Computed values

Formula; Symmetry; Method; Result
potassium ruthenium indium hydride KRuInH6; #149; r2SCAN; "potassium 3p occupation number per atom 6.0; occupied K 3p band center relative to the valence band maximum -13.51 eV; ruthenium 4d occupation number per atom 7.5; occupied Ru 4d band center relative to the valence band maximum -1.36 eV; indium 5s occupation number per atom 1.0; occupied In 5s band center relative to the valence band maximum -5.19 eV"
scandium magnesium tin carbide ScMg2SnC; #123; r2SCAN; "imaginary part of the interband dielectric function at 0.5 eV 48; imaginary part of the interband dielectric function at 0.75 eV 26; imaginary part of the interband dielectric function at 1 eV 17; imaginary part of the interband dielectric function at 1.25 eV 18; imaginary part of the interband dielectric function at 1.5 eV 16; imaginary part of the interband dielectric function at 2 eV 9.2"